| crystal | space group | theory | remark | result |
|---|---|---|---|---|
| BiSb2S3 | P-3m1 | rev-vdW-DF2 | - | magnetic moment per formula unit 0.00 μB |
| NaYTeSe | P21/m | hybrid DFT (HSE06) | - | total spin moment 0.00 μB per formula unit |
| Cu5Ga3 | Pmm2 | DFT-PBEsol | - | net moment 0.00 μB per formula unit |
| Ag2CuAsS4 | I-42m | hybrid DFT (HSE06) | - | net moment 0.00 μB/formula unit |
| Bi2Hf4N3 | P-3m1 | DFT (r2SCAN) | - | net moment 0.00 μB per formula unit |
| NbAu6Ni | P4/mmm | DFT (r2SCAN) | - | magnetic moment 0.00 μB per formula unit |
| RuNi2Ga | Fm-3m | DFT-PBE | another spin order may be lower | net moment 1.21 μB per formula unit |
| NpCuPO | P4/nmm | DFT (r2SCAN) | - | net moment 0.00 μB per formula unit |
| CrCo | Pm-3m | DFT (r2SCAN) | another spin order may be lower | magnetic moment per formula unit 1.49 μB |
| BaCo2Cl6 | P-31m | DFT-PBEsol | another spin order may be lower | total magnetic moment 6.00 μB/formula unit |
| Co2HgAs2 | I4/mmm | DFT (r2SCAN) | - | net moment 0.00 μB/formula unit |
| Cu3AlSn | P-6m2 | DFT-PBEsol | - | net moment 0.00 μB/formula unit |